* ZrPt8 [#139]: EAM (force field) volume of the conventional unit cell (18 atoms) 287.7 Å³
* Sn2PbSi5 [#35]: GFN1-xTB (tight binding) unit cell volume 410.3 Å³, number of formula units Z 2